Calculated properties

Mn₃Ga [I4/mmm, #139] | r²SCAN | ρ_calc 6.76 g cm⁻³ | E_hull (compound itself excluded from the hull) 9 meV per atom | atomisation energy per atom 3.29 eV atom⁻¹; vs experiment: density = 7184 kg/m³, or 7.184 g/cm³ (tetragonal, 300 K, from X-ray cell)
GdRuO₃ perovskite | r²SCAN | Weiss constant θ 3.7 K
YSc₂ZrS₄ [P2/m, #10] | r²SCAN | Y 4d PDOS per atom integrated over occupied states 2.3 | Sc 3d PDOS per atom integrated over occupied states 2.0 | occupied Sc 3d band center relative to the Fermi level -3.71 eV | Zr 4d PDOS per atom integrated over occupied states 3.2 | occupied Zr 4d band center relative to the Fermi level -3.23 eV | S 3p PDOS per atom integrated over occupied states 4.7
TlBr (110)/Si₂N₂O (100) | r²SCAN+rVV10 | shortest nearest-neighbor distance across the interface 2.21 Å
Ca6InO8 [Fm-3m] | r²SCAN | mean atomic volume 14.5 Å³ per atom
La₄NiAu₃ [Pmm2, #25] | PBEsol+DMFT at 600 K with a fixed double counting | smaller of the magnetic-ion shares of the valence and conduction band edge states in DMFT, taken as 0 when no gap exists or a wide band sets it 0.00 %
Ir₄CuAuZn₆ [C2/m, #12], C2/m order | HSE | calculated energy gap 0.00 eV
InGa₄Te₇ [Pmn2₁, #31] | r²SCAN+rVV10 | formation energy relative to the convex hull 77 meV per atom | atomisation energy per atom 3.01 eV atom⁻¹ | ρ_calc 5.35 g cm⁻³ | E_form (SOC) -0.314 eV atom⁻¹
SrY₃(BO₃)₄ [R32, #155] | r²SCAN | worst-axis resistivity scaling figure of merit ρ0 × λ 95.4 ×10⁻¹⁶ Ω m² | spin polarisation of the current -100 %
CoZr4N5 [I4/m], no spin | HSE | calculated energy gap 0.00 eV
In₃Te [Imma, #74] | r²SCAN+rVV10 | volume-normalised absorption cross-section of a small spherical particle in water over 400–700 nm 11 μm²/μm³ | volume-normalised absorption cross-section of a small spherical particle in water over 700–1350 nm 4.4 μm²/μm³
ScInS2 [R-3m] | HSE | calculated energy gap 0.83 eV
Zr3S5Te [P3m1] | LDA | D(E) averaged from about 0.2 eV below to about 0.2 eV above EF 0.211 states/eV per atom
PdInGa₅ [P4/mmm, #123] | r²SCAN | average Bader volume of Pd 20.0 Å3 | average Bader volume of In 21.2 Å3 | average Bader volume of Ga 18.5 Å3
CdSe₀.₆₂₉Te₀.₃₇₁ [F-43m, #216], disordered solid solution | r²SCAN+rVV10 | alloy mixing energy E_mix 9.3 meV per atom | interaction parameter of mixing Ω_mix 0.079 eV per shared site | ρ_calc 5.69 g cm⁻³ | relative excess volume V^E/V_Vegard -0.2 %
TlBaTaS4 [P21/m] | r²SCAN+rVV10 | formation energy relative to the convex hull 27 meV per atom | atomisation energy per atom 5.01 eV atom⁻¹ | ρ_calc 5.22 g cm⁻³ | E_form (SOC) -1.384 eV atom⁻¹